DFT results

Sc4NiZn (space group F-43m)
functional: r2SCAN meta-GGA
magnetic moment: 0.00 μB/formula unit

Sn₂Te₂Se (space group R3̄m)
functional: optB86b-vdW
total spin moment per formula unit: 0.00 μB

VSi3 (space group Pm-3n)
functional: DFT (PBE)
remark: another spin order may be lower
net moment per formula unit: 1.27 μB

CdNiC2O6 (space group R-3)
functional: HSE06 hybrid DFT
remark: another spin order may be lower
magnetic moment: 2.0 μB per formula unit

Y3ScSb2 (space group Ibam)
functional: r²SCAN+rVV10
magnetic moment: 0.54 μB/formula unit

CrNiSi (space group Pnma)
functional: r2SCAN meta-GGA
net magnetic moment: 0.00 μB/formula unit

rock-salt SnSb (space group Fm-3m)
functional: r²SCAN+rVV10
net magnetisation: 0.00 μB per formula unit

ZrCdTl₂S₄ (space group C2/c)
functional: r2SCAN meta-GGA
net magnetic moment: 0.00 μB per formula unit

MgCaF₄ (space group C2/c)
functional: r2SCAN meta-GGA
magnetic moment: 0.00 μB/formula unit

1T-VTe2 (space group P-3m1)
functional: PBE+rVV10L
remark: other calculations of this phase find no net moment
total spin moment: 0.70 μB per formula unit

Fe₄Ti₂O₉ (space group Cc)
functional: PBE+U
total magnetic moment: 0.00 μB per formula unit

chromium tantalate (CrTaO₄) (space group P2/c)
functional: r2SCAN meta-GGA
magnetic moment per formula unit: 0.00 μB